crystal & space group & functional & result \\
\hline
hexagonal Dy$_{3}$Co$_{9}$Al$_{3}$Si$_{2}$ & P$\bar{6}$2m, #189 & PBE & unit cell volume 237.7 Å³; number of formula units Z 1 \\
In3Sn & P4/mmm & r²SCAN & unit cell volume 106.2 Å³; number of atoms in the cell 4 \\
K2TiF6 & P-3m1 & PET-MAD-S 1.6 (machine-learned potential) & unit cell volume (9 atoms) 129.2 Å³ \\
monoclinic ZrNb$_{2}$O$_{7}$ & P2$_{1}$/c, #14 & r2SCAN+rVV10 & unit cell volume 948.8 Å³; number of formula units Z 8 \\
Ti3W4B8 & P42mc & PBEsol & unit cell volume (Z = 2) 293.7 Å³; volume per atom 9.790 Å³ \\
trigonal Cu$_{3}$Ir$_{4}$Pb$_{2}$ & P$\bar{3}$m1, #164 & MS-PBEl & unit cell volume 137.5 Å³; number of atoms in the cell 9 \\
rhombohedral Nb$_{5}$Ta$_{2}$ & R$\bar{3}$m, #166 & r²SCAN & unit cell volume (hexagonal axes, 21 atoms) 378.5 Å³ \\
fluorite-type PtAl$_{2}$ & Fm$\bar{3}$m, #225 & optB86b-vdW & unit cell volume 207.7 Å³; number of formula units Z 4 \\
tetragonal MgZrN$_{2}$ & I4$_{1}$/amd, #141 & AM05 & unit cell volume 180.3 Å³; number of formula units Z 4 \\
tetragonal Pd$_{2}$In$_{3}$ & P4/mbm, #127 & PET-MAD-S 1.6 (machine-learned potential) & unit cell volume (Z = 2) 194.4 Å³ \\
orthorhombic Fe$_{2}$Ni$_{3}$Al$_{3}$ & Amm2, #38 & PBEsol & unit cell volume (Z = 2) 183.8 Å³ \\
tetragonal SnGe$_{3}$Pb$_{6}$ & I$\bar{4}$m2, #119 & PBEsol & unit cell volume 694.8 Å³; number of formula units Z 2 \\